First-principles data

formula  space group  method  result
GaSiTe3  C2/m  r2SCAN+D3(BJ)  unit cell volume 585.4 Å³; number of formula units Z 4
zinc germanium phosphide (ZnGeP2)  C222, #21  PET-MAD-S 1.6+D3(BJ) (machine-learned potential)  unit cell volume (Z = 2) 157.1 Å³